Computed values

Task: estimate the GGA-PBEsol result for Fe4N3 (iron nitride) (I4/mmm).
Answer: net magnetic moment μ 1.09 Bohr magnetons per atom

Q: What does r²SCAN give for BaMg5As4 (barium magnesium arsenide) (P-3m1)?
A: The high-frequency dielectric constant ε_∞ is 8.50, the ionic contribution to the dielectric constant is 11.1, the n is 2.92, the optical anisotropy Δn is 0.127, the normal-incidence reflectance below the band gap is 0.239 and the electronic part of the polarisability (α_el) is 40.9 Å³ per formula unit.

Q: What does r²SCAN+U give for Ni(ClO3)2 (P21/c)?
A: The average volume per atom is 13.1 A^3/atom.

Q: What does r²SCAN+rVV10 give for Pb3O(BO3)F (Pbcm)?
A: The electric field gradient (EFG) V_zz at boron nuclei is 2.66 ×10²¹ V/m², the B quadrupolar asymmetry parameter η_Q is 0.03, the absolute value of the nuclear quadrupole coupling constant of boron is 2.61 MHz, the B NQR frequency ν_NQR (highest line) is 1.30 MHz, the electric field gradient (EFG) V_zz at fluorine nuclei is -3.23 ×10²¹ V/m² and the F quadrupolar asymmetry parameter η_Q is 0.28.

Q: What does r²SCAN+rVV10 give for Ca2ZnSb2 (calcium zinc antimonide) (Ibam) (at 600 K)?
A: The frequency ω at which the normalized cumulative κ_L of 100 nm grains reaches 50% is 39 cm⁻¹ and the frequency ω at which the normalized cumulative κ_L of 100 nm grains reaches 90% is 120 cm⁻¹.

Task: estimate the r²SCAN result for Sb_i migration in bixbyite Sc2O3 (5+ charge state) (remark: r2SCAN's barrier changed by +0.54 eV from the smaller supercell to the larger, so it may not be converged in the cell's size).
Answer: energy barrier for three-dimensional migration 3.21 eV

Q: What does r²SCAN+rVV10 give for Li2Nb4O11 (lithium niobium oxide) (C2/m)?
A: The m* of holes at 6° from the a-axis is 3.3 m_e, the hole effective mass along the b axis is 5.0 m_e and the hole effective mass at 6° from the normal to the ab plane is 29 m_e.

Q: What does r²SCAN give for CaCuP2O7 (P21/c)?
A: The specific heat at constant volume at 298 K is 0.652 J g⁻¹ K⁻¹.